First-principles data

indium gallium nitride InGa2N3 [Cmc2_1], holes; HSE06+SOC; Seebeck coefficient at 900 K (doping 1e+18 per cm³): 758 μV/K; Seebeck coefficient at 900 K (doping 1e+19 per cm³): 560 μV/K; Seebeck coefficient at 900 K (doping 1e+20 per cm³): 363 μV/K; Seebeck coefficient at 900 K (doping 1e+21 per cm³): 176 μV/K
nickel platinum phosphide Ni8PtP2 [Cm]; r2SCAN meta-GGA; absorption of a small sphere in water (400 to 700 nm): 18 μm²/μm³; absorption of a small sphere in water (700 to 1350 nm): 4.2 μm²/μm³
tetragonal Hf5Te4(110)/cubic YH2(111); r2SCAN+rVV10; work of separation: 1.09 J/m²; shortest distance across: 2.07 Å; contact potential: 0.57 eV
La-Mg-Ru compound La3Mg3Ru2 [C2/m]; r2SCAN meta-GGA; permittivity at 633 nm (ε1): -1.4; permittivity at 633 nm (ε2): 20
SmH2I [R-3m]; r2SCAN+rVV10 (remark: 4f levels left out); computed least direct gap: 2.22 eV; computed band gap with spin-orbit coupling: 1.91 eV; computed least direct gap with spin-orbit coupling: 2.16 eV
K2NdP2S7 (10-3) [P2_1/c], terminated by half a layer of S, with half a layer of K4S8, half a layer of S and P beneath, from the bulk band edges; HSE06 hybrid DFT (remark: 4f levels left out); surface ionization energy: 6.15 eV
barium nickel uranium oxide Ba2NiUO6 [Fm-3m]; r2SCAN+U; rms displacement along one axis at 0 K (Ba): 0.037 Å; rms displacement along one axis at 0 K (Ni): 0.039 Å; rms displacement along one axis at 0 K (U): 0.025 Å; rms displacement along one axis at 0 K (O): 0.063 Å
lutetium gallium oxide LuGaO3 [P6_3/mmc]; r2SCAN meta-GGA; electron Frohlich coupling: 1.79; electron polaron binding: 111 meV; electron polaron mass: 0.48 m_e; hole Frohlich coupling: 3.43; hole polaron binding: 220 meV; hole polaron mass: 2.8 m_e
Mg4BeSi5F30 [P1]; G0W0 from r2SCAN; computed excess of the least direct gap over the band gap by G0W0, before the exciton: 0.00 eV
BaZnOSe [Cmcm], at 300 K; r2SCAN meta-GGA; lattice thermal conductivity (a): 2.1 W/(m K); lattice thermal conductivity (b): 1.5 W/(m K); lattice thermal conductivity (c): 2.9 W/(m K)
BaSrAg2Bi2 [P-3m1]; r2SCAN+rVV10; quadrupole coupling size (Bi): 332 MHz; highest NQR line (Bi): 55.4 MHz
Ba3FeSn2O9 [P-3m1]; r2SCAN+U; plasma frequency: 1.35 eV; rms Fermi velocity: 3.55 ×10⁵ m/s; resistivity times mean free path: 98.4 ×10⁻¹⁶ Ω m²; lowest plasma frequency: 0.92 eV; highest plasma frequency: 1.52 eV; resistivity times mean free path along best axis: 78.8 ×10⁻¹⁶ Ω m²